DFT results

K3Cu3As2 in R-3m was studied in r2SCAN+rVV10, where its unit cell volume (hexagonal axes, Z = 3) equals 571.7 Å³.

Within DFT-r2SCAN, NaLi3Au4Br8 in R-3m is found to have a unit-cell volume (hexagonal axes) of 1329 Å³ and a number of atoms in the cell of 48.